Simulation summary

When Y5Bi [Cmmm] is calculated with r2SCAN, the ε′(633 nm) is -1.4 and the optical dielectric constant (imaginary part, 633 nm) is 14.
We ran r2SCAN on Sr$_{7}$Pt$_{3}$ [#62] and found that its ε′(633 nm) is -5.7 and its optical dielectric constant (imaginary part, 633 nm) is 11.
When USc$_{2}$NbC$_{4}$ [#10] is calculated with r2SCAN, the ε′(633 nm) is 10 and the optical dielectric constant (imaginary part, 633 nm) is 15.
When Ta$_{2}$CAs [#160] is calculated with r2SCAN, the ε′(633 nm) is 4.4 and the optical dielectric constant (imaginary part, 633 nm) is 15.
When tetragonal Al2Cu9Nd [I41/amd] is calculated with r2SCAN, the ε′(633 nm) is -12 and the optical dielectric constant (imaginary part, 633 nm) is 9.3.
When ScAu6Zn6 [Immm] is calculated with r2SCAN, the ε′(633 nm) is -13 and the optical dielectric constant (imaginary part, 633 nm) is 20.
When La$_{2}$ZnAl$_{7}$ [#115] is calculated with r2SCAN, the ε′(633 nm) is -1.3 and the optical dielectric constant (imaginary part, 633 nm) is 30.
When PdCuAg [#63] is calculated with r2SCAN, the ε′(633 nm) is -6.9 and the optical dielectric constant (imaginary part, 633 nm) is 15.